Computed values

orthorhombic Ca3Ga9Al2 in Immm
functional: DFT (r2SCAN)
volume: 19.5 A^3/atom

In4S3Se3 in C2, (100) surface, 9.8 Å film
functional: HSEsol
surface electron affinity: 4.87 eV

tetragonal Mg4MnTe4S in I-4
functional: r2SCAN+rVV10
∂E_g/∂p: -41.4 meV/GPa
computed dE_g/d ln V: 1.79 eV
computed logarithmic volume derivative of the minimum direct bandgap: 1.75 eV
logarithmic derivative of the magnetic moment with respect to volume: 0.04
bulk modulus −V(∂P/∂V): 43.2 GPa

hexagonal SrIn2N2 in P63/mmc, electron transport
functional: HSE06 + spin-orbit coupling
thermopower at 600 K for a doping level of 1e+18 cm⁻³: -333 uV/K
thermopower at 600 K for a doping level of 1e+19 cm⁻³: -153 uV/K
thermopower at 600 K for a doping level of 1e+20 cm⁻³: -43 uV/K